- Mg2(AsO4)F (space group Cc): DFT-r2SCAN electron Fröhlich coupling constant 2.27, binding energy of the electron polaron 161 meV, conduction-band polaron mass 0.72 m_e, mean longitudinal optical phonon energy 69 meV
- H-type La2Si2O7 (space group P-1): DFT-r2SCAN electron Fröhlich coupling constant 12.1, mean longitudinal optical phonon energy 54 meV
- Mg4P6ON12 (space group I-43m, #217): DFT-r2SCAN electron Fröhlich coupling constant 1.36, binding energy of the electron polaron 138 meV, conduction-band polaron mass 0.81 m_e, Fröhlich coupling constant α for holes 3.49
- Ba2CuO2F (space group R-3m, #166): DFT-r2SCAN electron Fröhlich coupling constant 4.86, binding energy of the electron polaron 182 meV, mean longitudinal optical phonon energy 35 meV